First-principles data

crystal, space group, theory, volumetric mass density [g/cm^3], ΔE vs. competing phases [meV per atom], atomisation energy per atom [eV atom⁻¹]
pyrochlore Y2Ge2O7, Fd-3m, DFT-r2SCAN, 5.93, -48, 6.12